Ca-Ag-Au compound Ca₂AgAu (Fm3̄m) / TPSS / computed Eg: 0.00 eV
α-quartz SiO2 (P3221) / r2SCAN meta-GGA / Fröhlich-model mass m* of valence-band holes: 6.0 m_e / electron effective mass in the Fröhlich model: 0.50 m_e
Ta5V5Ru2 (Pmmm), 1 + 1 superlattice / r2SCAN meta-GGA / volume: 15.2 Å3/atom
Y₂SiO₅ (yttrium orthosilicate) (P2₁/c) / r2SCAN meta-GGA / Fröhlich coupling constant α for electrons: 3.73 / Eb (electron polaron): 260 meV / polaron mass for electrons: 3.4 m_e / Frohlich coupling strength for holes: 6.62 / effective longitudinal optical phonon frequency: 66 meV
Sr₁₃Al₆Si₈O (C2/m), neutral missing oxygen atom, O-rich / r2SCAN meta-GGA / defect formation enthalpy ΔHf: 6.16 eV
a-Te₀.₄₉Se₀.₃₉Ge₀.₁₂ / r2SCAN+rVV10 (remark: a learned potential made the glass) / ρ: 5.008 g/cm³ / modulus of elasticity: 16.417 GPa / mean coordination: 2.317 / average bond length: 2.578 Å / formation energy: 0.003 eV atom⁻¹
Gd₂Zr₂O₇ (gadolinium zirconate) (C2/m), at 300 K / r2SCAN meta-GGA / lattice component of thermal conductivity (κl): 4.9 W m-1 K-1 / lattice thermal conductivity without isotope scattering: 4.9 W m-1 K-1 / lattice thermal conductivity at a grain size of 100 nm: 3.5 W m-1 K-1 / lattice thermal diffusivity: 2.5 mm²/s / heat capacity at constant volume (Cv): 1.97 MJ/(m³ K) / mode-heat-capacity-weighted average anharmonic linewidth as a percentage of frequency: 3.3; vs measured: Gd2Zr2O7 (phase not stated): thermal conductivity 1.6 W/(m K)
magnesium cadmium zinc telluride Mg₂CdZn₂Te₅ (I4̄m2), lithium substituting for zinc / HSE06 hybrid DFT / transition level ε(0/1−) measured from the VBM: 0.12 eV / transition level ε(0/1−) measured down from the CBM: 2.21 eV
manganese aluminum germanide Mn₄AlGe (Pmc2₁) / r2SCAN meta-GGA / G: 60.9 GPa / modulus of elasticity: 146 GPa / Poisson ratio (ν): 0.20 / mass density: 6.24 g/cm³ / inverse volume compressibility: 80.8 GPa / universal anisotropic index: 0.55
Zn2TiWO6 (R3) / r2SCAN+U / G: 29.6 GPa / modulus of elasticity: 85.0 GPa / Poisson ratio (ν): 0.43 / mass density: 7.12 g/cm³ / inverse volume compressibility: 214 GPa / universal anisotropic index: 13
KₓAg₁₋ₓTaO₃ (x = 0.5)/LaScO₃ interface, strained to PbSnO₃ (001) / a dielectric-dependent hybrid + SOC / barrier height for holes going from the first layer to the second layer: 0.311 eV / computed band gap Eg of the first layer: 3.51 eV / computed band gap Eg of the second layer: 6.15 eV
Ba2CaPbSe4 (P2/m) / r2SCAN+rVV10 / formation energy from the elements: -1.92 eV atom⁻¹